Simulation summary

Compound, Symmetry, Method, RPA mass density [g cm⁻³]
orthorhombic Ir2W, "Pnma, orthorhombic", derived from the RPA on the volume (on r2SCAN's orbitals), 21.40